First-principles data

Compound & Symmetry & Theory & Result \\
\hline
V₄MnO₁₂ & P1, #1 & r²SCAN+U & Néel point 2.5 K; mean-field critical temperature 4.1 K; θCW -2.9 K; spin wave (SW) bandwidth WSW 0.80 meV; largest spin-wave velocity 0.44 km s⁻¹; lowest magnon propagation speed 0.15 km s⁻¹ \\
CrCoO₃ & R-3, #148 & DFT-r2SCAN & Néel point 274 K; mean-field critical temperature 394 K; θCW -308 K; spin wave (SW) bandwidth WSW 71 meV; largest spin-wave velocity 23 km s⁻¹ \\